First-principles data

* quadruple perovskite BiMn$_7$O$_{12}$ (Cm): HSE06 electron effective mass along the lightest direction 0.52 m₀, electron effective mass along the heaviest direction 1.8 m₀, electron DOS mass m$_{de}$ 0.61 m₀, electron effective density of states (Nc) at 300 K 1.2e+19 cm⁻³, hole mass 2.0 m₀, smallest eigenvalue of the hole effective mass tensor 1.2 m₀